Simulation summary

Within MACE-MPA-0 (machine-learned potential), InGa6N5As2 (R3m) is found to have a min. optical phonon freq. at Γ (imag. as negative) of 13.58 cm^-1.